{"compound": "N₂NbTi", "space_group": "#123", "system": "dilute-limit Te incorporation", "method": "r2SCAN", "heat of solution of Te on N's site [eV]": 6.12, "heat of solution of Te on N's site at saturation [eV]": 6.74, "change of volume by one atom of Te on N's site [Å³]": 21.2}
{"compound": "MgYZn", "space_group": "#189", "method": "r2SCAN", "superconducting gap [meV]": 0.090, "London penetration depth [nm]": 69, "coherence length [nm]": 600, "Sommerfeld coefficient with phonon enhancement [mJ/(K² mol of formula units)]": 7.7, "states of both spins at Fermi level [per eV per atom]": 0.74, "plasma energy [eV]": 3.5}
{"compound": "YbFe₄Cm₃O₁₂", "space_group": "#6", "method": "r²SCAN+U", "formation energy [eV/atom]": -2.7}
{"compound": "monoclinic HfO₂", "space_group": "#14", "system": "complex formed by a Sr-for-Hf substitution and a Sr-for-Hf substitution", "method": "HSE06", "remark": "the host may rearrange around Sr_Hf–Sr_Hf(+1); a lower state of Sr_Hf–Sr_Hf(+1) may be missing; the host may rearrange around Sr_Hf(+2)", "binding energy (positive if they attract) (Fermi level at the host's own trapped hole's level) [eV]": 0.41}
{"compound": "GeNaO₅Ta", "space_group": "#15", "method": "r2SCAN", "hole mass (at 14° from the normal to the ab plane) [m_e]": 3.1, "hole mass (at 14° from a) [m_e]": 8.1, "hole mass (along b) [m_e]": 8.3}
{"compound": "FeCo4Mn", "space_group": "P6/mmm", "system": "-1.2% uniaxial strain along [0001]", "method": "PBEsol", "remark": "doubtful", "magnetic moment [μB/atom]": 0.6}
{"compound": "Ga₂HV₆", "space_group": "#139", "method": "r2SCAN", "density [g/cm³]": 6.78, "energy above competing phases [meV/atom]": 22, "cohesive energy [eV/atom]": 4.27, "states at Fermi level [per eV per atom]": 0.57}
{"compound": "Cs₃S₆Sr₂U", "space_group": "#12", "method": "r²SCAN+rVV10", "energy above hull [meV/atom]": 0.0, "cohesive energy [eV/atom]": 4.50, "density [g/cm³]": 4.45, "formation energy with spin-orbit coupling [eV/atom]": -1.947}
{"compound": "Cd₂MgTe₄Zn", "space_group": "#82", "system": "temperature: 300 K", "method": "r²SCAN+rVV10", "frequency below which heat is carried (50%) [cm-1]": 23, "frequency below which heat is carried (90%) [cm-1]": 58}
{"compound": "MoP2", "space_group": "C2/m", "method": "r2SCAN", "unscreened plasma energy of free electrons [eV]": 2.67, "least unscreened plasma energy over polarisations [eV]": 1.88, "lowest plasmon [eV]": 22.52, "sunlight absorbed by an opaque piece [%]": 54, "daylight through a 10 nm film [%]": 24, "width of hyperbolic range [eV]": 0.00}
{"compound": "layered perovskite Ca₃O₇Ti₂", "system": "under biaxial strain of +1.5% in the (001) plane", "method": "rigid-ion Morse (force field)", "volume [Å³/atom]": 12}
{"compound": "ZrSi2O6", "space_group": "C2/c", "method": "r2SCAN", "shear modulus [GPa]": 57, "Young's modulus [GPa]": 144}
{"compound": "Rb2NaRhBr6", "space_group": "P-3m1", "method": "r²SCAN+rVV10", "nearest neighbours (Rh–Br) [Å]": 2.51, "nearest neighbours (Na–Br) [Å]": 2.84, "nearest neighbours (Rb–Br) [Å]": 3.54}
{"compound": "As2O5", "space_group": "P41212", "system": "As vacancy, site 4a at 0.1 0.1 0, in equilibrium with the phases into which the crystal would decompose", "method": "r²SCAN with HSE06 band edges", "formation energy with Fermi level at valence band top (charge -3) [eV]": 16.39, "formation energy with Fermi level at valence band top (charge -5) [eV]": 23.46}
{"compound": "Si2CSn", "space_group": "Pmm2", "method": "v2-sregTM", "remark": "doubtful: the average over energy may be far from the value at the Fermi level itself, and can even change the other way", "density of states within about 0.2 eV of the Fermi level [states/eV per atom]": 0.417}
{"compound": "P4₂/mnm TiO₂(100) on a P3₁21 GeO₂(101̄1) substrate", "method": "r²SCAN+rVV10 with HSE06 band edges", "valence offset (film less substrate) [eV]": 1.30, "conduction offset (film less substrate) [eV]": -0.75}
{"compound": "C₁₆H₁₅ClN₂O₆", "space_group": "#2", "method": "r²SCAN+rVV10 shifted to the HSE06 gap", "calculated onset above band gap [eV]": 0.82, "onset of direct absorption at 10 per μm [eV]": 4.15, "direct absorption at 589 nm [per μm]": 0.00, "efficiency of an ideal solar cell 0.5 μm thick by direct absorption [%]": 3.2}
{"compound": "EuH₆N₃Rb", "space_group": "#15", "method": "r2SCAN", "density [g/cm³]": 3.37}
{"compound": "BeP₂", "space_group": "#15", "system": "Ge-for-P substitution, site multiplicity 4, Wyckoff letter e, coordinates 0 0.56 0.25", "method": "r²SCAN with HSE06 band edges", "transition level above valence band (0/-1) [eV]": 0.26, "transition level below conduction band (0/-1) [eV]": 1.29}
{"compound": "rhombohedral Ca₃O₅Si", "space_group": "#160", "system": "F-for-O substitution, 3a site at x = 0, y = 0, z = 0.94, growth conditions giving the lowest defect formation energy", "method": "r²SCAN with HSE06 band edges", "remark": "further charges may be stable; The perfect crystal gains by a distortion that a defect or a carrier set off in another calculation, so it is probably unstable at 0 K, and these numbers are for the undistorted form", "formation energy with Fermi level in mid gap [eV]": -1.14}
{"compound": "Ce6PaS12", "space_group": "R-3", "method": "r²SCAN+rVV10", "calculated band gap [eV]": 0.0}
{"compound": "LiO₆OsYb₂", "space_group": "#14", "method": "r2SCAN", "electron effective mass [m_e]": 14.00}
{"compound": "F₂N₅PS₃", "space_group": "#160", "method": "diffusion Monte Carlo on cohesion (with LDA's fixed nodes)", "cohesive energy by diffusion Monte Carlo [eV per atom]": 3.53}
{"compound": "BaIn₂S₂Te₂", "space_group": "#66", "method": "r²SCAN+rVV10", "bulk modulus [GPa]": 29}